Simulation summary

CaSrBaS3 in C2/m, #12 | HISS | cell volume 663.6 Å³ | number of atoms in the cell 24
AlNaS2 in C2/c, #15 | MACE-MPA-0 (machine-learned potential) | cell volume (16 atoms) 358.1 Å³
Sc2Ir2O7 in Fd-3m | r²SCAN | cell volume 957.4 Å³ | number of formula units Z 8 | volume per atom 10.88 Å³
In2AlN3 in Cmc21 | r²SCAN | cell volume 327.8 Å³ | number of formula units Z 4